[DFT (r2SCAN)] tau-MnAl (P4/mmm), (110) surface: work function Φ = 4.56 eV